Calculated properties

- yttrium gold silicide (YAuSi₃) (#10): r²SCAN energy above hull (E_hull) 97 meV per atom, cohesive energy (E_coh) 4.77 eV per atom, density of states at the Fermi level 0.25 per eV per atom, band-structure Sommerfeld coefficient γ_band 3.00 mJ/(mol K²), density 6.58 g cm⁻³, spin-orbit-corrected formation energy per atom -0.476 eV per atom